When Cs2GdGaO4 [P21] is calculated with DFT-r2SCAN (remark: the magnetic order is undecided), the total spin moment is 7.00 μB per formula unit.
We ran r²SCAN+rVV10 on palladium hydride [Fm-3m] and found that its total spin moment is 0.00 μB per formula unit.
We ran DFT-HSE06 on CoPt4Zn [P4/mmm] and found that its total spin moment is 2.77 μB per formula unit.
When BaSr3S4 [Pm-3m] is calculated with r²SCANh, the total spin moment is 0.00 μB per formula unit.
When Mn4Be3S6Se [R3m] is calculated with DFT-PBEsol (remark: another spin order may be lower), the total spin moment is 18.47 μB per formula unit.
We ran r²SCAN+U on Mg4CdZnNiO7 [R3m] and found that its total spin moment is 0.00 μB per formula unit.
We ran r²SCAN+U on Na2NiIO6 [C2] (remark: the magnetic order is undecided) and found that its total spin moment is 1.0 μB per formula unit.
When FeNi7B4 [Cmm2] is calculated with HSEsol (remark: another spin order may be lower), the total spin moment is 3.93 μB per formula unit.
We ran DFT-PBEsol on Mn13Fe3 [Amm2] (remark: doubtful) and found that its total spin moment is 1.13 μB per formula unit.
We ran DFT-r2SCAN on FePa4O10 [I4/m] and found that its total spin moment is 1.00 μB per formula unit.
When titanium(III) oxide [C2/m] is calculated with r²SCAN+U, the total spin moment is 0.00 μB per formula unit.
We ran DFT-r2SCAN on SmMgAu2 [Fm-3m] (remark: 4f moments left out) and found that its total spin moment is 0.00 μB per formula unit.